Simulation summary

Task: estimate the r2SCAN result for CoTe (P63/mmc).
Answer: free-carrier plasma energy without interband screening 2.08 eV, energy of the lowest-lying plasmon 19.70 eV, solar absorptance α$_{s}$ (opaque) 48 %, daylight transmittance of a 10 nm film 29 % and interband ε$_{2}$ averaged over 800–2500 nm 36

Task: estimate the r2SCAN result for In2Ga (C2/m).
Answer: free-carrier plasma energy without interband screening 9.69 eV, minimum unscreened plasma energy over polarizations 9.50 eV, energy of the lowest-lying plasmon 11.76 eV, localized surface plasmon resonance quality factor −ε$_{1}$/ε$_{2}$ at 633 nm 1.7, solar absorptance α$_{s}$ (opaque) 12 % and daylight transmittance of a 10 nm film 12 %

Q: What does r2SCAN give for R-phase TiNi (#147)?
A: The free-carrier plasma energy without interband screening is 2.10 eV, the solar absorptance α$_{s}$ (opaque) is 42 %, the daylight transmittance of a 10 nm film is 29 % and the interband ε$_{2}$ averaged over 800–2500 nm is 50.

Q: What does r2SCAN give for TiV$_{4}$Ru$_{5}$ (#123)?
A: The free-carrier plasma energy without interband screening is 4.68 eV, the minimum unscreened plasma energy over polarizations is 3.94 eV, the energy of the lowest-lying plasmon is 10.90 eV, the solar absorptance α$_{s}$ (opaque) is 38 %, the daylight transmittance of a 10 nm film is 12 % and the width of the photon-energy range with hyperbolic dispersion is 0.00 eV.

Task: estimate the r2SCAN result for SrAgGa (#12).
Answer: free-carrier plasma energy without interband screening 3.54 eV, minimum unscreened plasma energy over polarizations 2.49 eV, energy of the lowest-lying plasmon 10.24 eV, localized surface plasmon resonance quality factor −ε$_{1}$/ε$_{2}$ at 633 nm 0.19, solar absorptance α$_{s}$ (opaque) 40 % and daylight transmittance of a 10 nm film 29 %

Task: estimate the r2SCAN result for CoGaSn$_{2}$Te (#123).
Answer: free-carrier plasma energy without interband screening 1.66 eV, minimum unscreened plasma energy over polarizations 1.49 eV, energy of the lowest-lying plasmon 15.04 eV, solar absorptance α$_{s}$ (opaque) 44 %, daylight transmittance of a 10 nm film 9 % and width of the photon-energy range with hyperbolic dispersion 0.00 eV

Task: estimate the r2SCAN result for La$_{2}$Ir (#136).
Answer: free-carrier plasma energy without interband screening 2.82 eV, minimum unscreened plasma energy over polarizations 2.54 eV, energy of the lowest-lying plasmon 10.72 eV, localized surface plasmon resonance quality factor −ε$_{1}$/ε$_{2}$ at 633 nm 0.58, solar absorptance α$_{s}$ (opaque) 47 % and daylight transmittance of a 10 nm film 45 %

Q: What does r2SCAN give for HfZr$_{2}$In (#123)?
A: The free-carrier plasma energy without interband screening is 4.43 eV, the minimum unscreened plasma energy over polarizations is 4.24 eV, the energy of the lowest-lying plasmon is 15.58 eV, the solar absorptance α$_{s}$ (opaque) is 43 %, the daylight transmittance of a 10 nm film is 25 % and the width of the photon-energy range with hyperbolic dispersion is 0.00 eV.

Q: What does r2SCAN give for NiAl$_{3}$ (#63)?
A: The free-carrier plasma energy without interband screening is 5.83 eV, the minimum unscreened plasma energy over polarizations is 5.01 eV, the energy of the lowest-lying plasmon is 17.45 eV, the localized surface plasmon resonance quality factor −ε$_{1}$/ε$_{2}$ at 633 nm is 0.36, the solar absorptance α$_{s}$ (opaque) is 33 % and the daylight transmittance of a 10 nm film is 18 %.

Q: What does r2SCAN give for ScPdZn (#107)?
A: The free-carrier plasma energy without interband screening is 3.99 eV, the minimum unscreened plasma energy over polarizations is 2.83 eV, the energy of the lowest-lying plasmon is 12.27 eV, the onset of interband transitions is 0.37 eV, the solar absorptance α$_{s}$ (opaque) is 52 % and the daylight transmittance of a 10 nm film is 29 %.

Q: What does r²SCAN+rVV10 give for YSnTe (#129)?
A: The free-carrier plasma energy without interband screening is 4.86 eV, the minimum unscreened plasma energy over polarizations is 1.84 eV, the energy of the lowest-lying plasmon is 15.41 eV, the solar absorptance α$_{s}$ (opaque) is 50 % and the width of the photon-energy range with hyperbolic dispersion is 0.30 eV.

Q: What does r2SCAN give for TaMoCo (#46)?
A: The free-carrier plasma energy without interband screening is 3.29 eV, the energy of the lowest-lying plasmon is 21.34 eV, the solar absorptance α$_{s}$ (opaque) is 37 %, the daylight transmittance of a 10 nm film is 13 %, the width of the photon-energy range with hyperbolic dispersion is 0.00 eV and the interband ε$_{2}$ averaged over 800–2500 nm is 52.

Q: What does r2SCAN give for Sc6Rh2Au (Immm)?
A: The free-carrier plasma energy without interband screening is 1.54 eV, the minimum unscreened plasma energy over polarizations is 1.24 eV, the energy of the lowest-lying plasmon is 11.70 eV, the localized surface plasmon resonance quality factor −ε$_{1}$/ε$_{2}$ at 633 nm is 0.13, the solar absorptance α$_{s}$ (opaque) is 43 % and the daylight transmittance of a 10 nm film is 27 %.

Q: What does r2SCAN give for Hf3Zr (Imm2)?
A: The free-carrier plasma energy without interband screening is 4.05 eV, the energy of the lowest-lying plasmon is 9.11 eV, the solar absorptance α$_{s}$ (opaque) is 41 %, the daylight transmittance of a 10 nm film is 16 %, the width of the photon-energy range with hyperbolic dispersion is 0.00 eV and the interband ε$_{2}$ averaged over 800–2500 nm is 33.

Q: What does r2SCAN give for ZrVPd6 (P4/mmm)?
A: The free-carrier plasma energy without interband screening is 3.41 eV, the minimum unscreened plasma energy over polarizations is 3.12 eV, the energy of the lowest-lying plasmon is 8.91 eV, the solar absorptance α$_{s}$ (opaque) is 42 %, the daylight transmittance of a 10 nm film is 9 % and the width of the photon-energy range with hyperbolic dispersion is 0.00 eV.

Task: estimate the r2SCAN result for Pd5AuP (P4/mmm).
Answer: free-carrier plasma energy without interband screening 5.31 eV, minimum unscreened plasma energy over polarizations 4.46 eV, localized surface plasmon resonance quality factor −ε$_{1}$/ε$_{2}$ at 633 nm 0.24, solar absorptance α$_{s}$ (opaque) 38 %, daylight transmittance of a 10 nm film 27 % and width of the photon-energy range with hyperbolic dispersion 0.00 eV

Task: estimate the r2SCAN result for Mg2PtSn2 (C2/m).
Answer: free-carrier plasma energy without interband screening 4.52 eV, minimum unscreened plasma energy over polarizations 3.51 eV, energy of the lowest-lying plasmon 14.07 eV, solar absorptance α$_{s}$ (opaque) 41 %, daylight transmittance of a 10 nm film 23 % and width of the photon-energy range with hyperbolic dispersion 0.00 eV

Task: estimate the r2SCAN result for Ta$_{6}$Mo$_{5}$Au (#71).
Answer: free-carrier plasma energy without interband screening 3.74 eV, minimum unscreened plasma energy over polarizations 3.51 eV, energy of the lowest-lying plasmon 15.71 eV, localized surface plasmon resonance quality factor −ε$_{1}$/ε$_{2}$ at 633 nm 0.02, solar absorptance α$_{s}$ (opaque) 37 % and daylight transmittance of a 10 nm film 15 %

Task: estimate the r2SCAN result for Y$_{2}$Rh$_{4}$SnGe$_{3}$ (#115).
Answer: free-carrier plasma energy without interband screening 4.17 eV, minimum unscreened plasma energy over polarizations 3.47 eV, energy of the lowest-lying plasmon 16.60 eV, localized surface plasmon resonance quality factor −ε$_{1}$/ε$_{2}$ at 633 nm 0.26, solar absorptance α$_{s}$ (opaque) 42 % and daylight transmittance of a 10 nm film 33 %

Q: What does r2SCAN give for Ni$_{8}$IrS$_{8}$ (#225)?
A: The free-carrier plasma energy without interband screening is 2.54 eV, the energy of the lowest-lying plasmon is 4.23 eV, the energy width of the transparent range above the plasmon is 0.00 eV, the solar absorptance α$_{s}$ (opaque) is 47 %, the daylight transmittance of a 10 nm film is 26 % and the interband ε$_{2}$ averaged over 800–2500 nm is 23.

Q: What does r2SCAN give for ZrZnGa (#187)?
A: The free-carrier plasma energy without interband screening is 3.94 eV, the minimum unscreened plasma energy over polarizations is 3.02 eV, the energy of the lowest-lying plasmon is 15.86 eV, the solar absorptance α$_{s}$ (opaque) is 49 %, the daylight transmittance of a 10 nm film is 26 % and the width of the photon-energy range with hyperbolic dispersion is 0.00 eV.

Task: estimate the r2SCAN result for BiRe$_{2}$O$_{6}$ (#15).
Answer: free-carrier plasma energy without interband screening 2.42 eV, minimum unscreened plasma energy over polarizations 0.75 eV, energy of the lowest-lying plasmon 11.46 eV, solar absorptance α$_{s}$ (opaque) 64 %, daylight transmittance of a 10 nm film 67 % and width of the photon-energy range with hyperbolic dispersion 0.25 eV

Q: What does r2SCAN give for BaPd$_{2}$AuP (#129)?
A: The free-carrier plasma energy without interband screening is 2.62 eV, the minimum unscreened plasma energy over polarizations is 1.97 eV, the energy of the lowest-lying plasmon is 11.42 eV, the solar absorptance α$_{s}$ (opaque) is 52 %, the daylight transmittance of a 10 nm film is 31 % and the width of the photon-energy range with hyperbolic dispersion is 0.00 eV.

Task: estimate the r2SCAN result for Pr$_{3}$Ag$_{4}$Sn$_{4}$ (#71).
Answer: free-carrier plasma energy without interband screening 2.87 eV, minimum unscreened plasma energy over polarizations 2.15 eV, energy of the lowest-lying plasmon 12.41 eV, solar absorptance α$_{s}$ (opaque) 50 %, daylight transmittance of a 10 nm film 24 % and width of the photon-energy range with hyperbolic dispersion 0.00 eV

Q: What does r2SCAN give for PrMg$_{2}$Cu$_{9}$ (#194)?
A: The free-carrier plasma energy without interband screening is 3.94 eV, the minimum unscreened plasma energy over polarizations is 3.36 eV, the energy of the lowest-lying plasmon is 9.87 eV, the localized surface plasmon resonance quality factor −ε$_{1}$/ε$_{2}$ at 633 nm is 1.5, the solar absorptance α$_{s}$ (opaque) is 24 % and the daylight transmittance of a 10 nm film is 37 %.

Task: estimate the r2SCAN result for ZrTiCS (#164).
Answer: free-carrier plasma energy without interband screening 2.70 eV, minimum unscreened plasma energy over polarizations 2.02 eV, energy of the lowest-lying plasmon 21.07 eV, solar absorptance α$_{s}$ (opaque) 47 %, daylight transmittance of a 10 nm film 38 % and width of the photon-energy range with hyperbolic dispersion 0.00 eV

Task: estimate the r2SCAN result for ScIrPtSn (#216).
Answer: free-carrier plasma energy without interband screening 5.21 eV, energy of the lowest-lying plasmon 13.46 eV, solar absorptance α$_{s}$ (opaque) 44 %, daylight transmittance of a 10 nm film 38 % and interband ε$_{2}$ averaged over 800–2500 nm 32

Q: What does r2SCAN give for RuIrZn$_{6}$ (#25)?
A: The free-carrier plasma energy without interband screening is 3.76 eV, the minimum unscreened plasma energy over polarizations is 3.00 eV, the energy of the lowest-lying plasmon is 16.54 eV, the solar absorptance α$_{s}$ (opaque) is 42 %, the daylight transmittance of a 10 nm film is 22 % and the width of the photon-energy range with hyperbolic dispersion is 0.00 eV.

Task: estimate the r2SCAN result for MnPdCu2 (P4/mmm).
Answer: free-carrier plasma energy without interband screening 5.56 eV, minimum unscreened plasma energy over polarizations 5.45 eV, localized surface plasmon resonance quality factor −ε$_{1}$/ε$_{2}$ at 633 nm 0.09, solar absorptance α$_{s}$ (opaque) 36 %, daylight transmittance of a 10 nm film 19 % and width of the photon-energy range with hyperbolic dispersion 0.00 eV

Task: estimate the r2SCAN result for CaMg$_{3}$Sn$_{2}$ (#12).
Answer: free-carrier plasma energy without interband screening 2.35 eV, minimum unscreened plasma energy over polarizations 1.90 eV, energy of the lowest-lying plasmon 11.95 eV, solar absorptance α$_{s}$ (opaque) 45 %, daylight transmittance of a 10 nm film 15 % and width of the photon-energy range with hyperbolic dispersion 0.00 eV

Task: estimate the r2SCAN result for Ru$_{2}$InP (#59).
Answer: free-carrier plasma energy without interband screening 3.67 eV, minimum unscreened plasma energy over polarizations 2.84 eV, energy of the lowest-lying plasmon 19.70 eV, solar absorptance α$_{s}$ (opaque) 52 %, daylight transmittance of a 10 nm film 33 % and width of the photon-energy range with hyperbolic dispersion 0.00 eV

Q: What does r2SCAN give for NiPd$_{2}$Pt (#123)?
A: The free-carrier plasma energy without interband screening is 6.65 eV, the minimum unscreened plasma energy over polarizations is 6.50 eV, the energy of the lowest-lying plasmon is 23.88 eV, the localized surface plasmon resonance quality factor −ε$_{1}$/ε$_{2}$ at 633 nm is 0.90, the solar absorptance α$_{s}$ (opaque) is 24 % and the daylight transmittance of a 10 nm film is 20 %.